When As₂CsIr₆Zn₄ [No. 123] is calculated with r2SCAN meta-GGA, the volume of the conventional unit cell (Z = 1) is 229.1 Å³. We ran HSE06 hybrid DFT on AsBGa₂InP₃ [No. 8] and found that its volume of the conventional unit cell (16 atoms) is 316.3 Å³ and its volume per atom is 19.77 Å³. When ordered Sc₀.₅Ga₀.₅N [No. 141] is calculated with DFT (PBE), the volume of the conventional unit cell (16 atoms) is 173.0 Å³. When Mg2Hg2SeTe3 [P-4m2] is calculated with r2SCAN meta-GGA, the volume of the conventional unit cell is 264.8 Å³ and the number of formula units Z is 1. We ran r2SCAN+rVV10 on Sb2S3 [P-3m1] and found that its volume of the conventional unit cell (5 atoms) is 123.2 Å³. When Ge₂Pd [No. 64] is calculated with DFT-LDA, the volume of the conventional unit cell is 406.7 Å³, the number of atoms in the cell is 24 and the volume per atom is 16.94 Å³. We ran r2SCAN meta-GGA on CsLaAu4 [P4/nbm] and found that its volume of the conventional unit cell (Z = 2) is 341.3 Å³. We ran r2SCAN+rVV10 on KAlPo2 [I4/mcm] and found that its volume of the conventional unit cell (Z = 4) is 545.3 Å³ and its volume per atom is 34.08 Å³. We ran MACE-MPA-0 (machine-learned potential) on barium diphosphate (Ba₂P₂O₇) [No. 12] and found that its volume of the conventional unit cell is 380.8 Å³, its number of atoms in the cell is 22 and its volume per atom is 17.31 Å³. When manganese monogermanide (MnGe) [No. 198] is calculated with r2SCAN meta-GGA, the volume of the conventional unit cell is 115.0 Å³, the number of atoms in the cell is 8 and the volume per atom is 14.37 Å³. We ran r2SCAN meta-GGA on AgCd₂O₈P₂ [No. 108] and found that its volume of the conventional unit cell (52 atoms) is 877.2 Å³. We ran DFT (PBEsol) on CoGeLa₂Si [No. 8] and found that its volume of the conventional unit cell (20 atoms) is 436.6 Å³ and its volume per atom is 21.83 Å³. When MoAl5 [P6322] is calculated with rSCAN, the volume of the conventional unit cell is 181.4 Å³, the number of formula units Z is 2 and the volume per atom is 15.12 Å³. When GaPtTi₂ [No. 123] is calculated with r2SCAN meta-GGA, the volume of the conventional unit cell is 63.20 Å³, the number of formula units Z is 1 and the volume per atom is 15.80 Å³. When Li₁₇Si₆Sr₆ [No. 225] is calculated with r2SCAN meta-GGA, the volume of the conventional unit cell (Z = 4) is 2484 Å³ and the volume per atom is 21.41 Å³. We ran r2SCAN0 on SrAl2O4 [P21] and found that its volume of the conventional unit cell (28 atoms) is 378.0 Å³.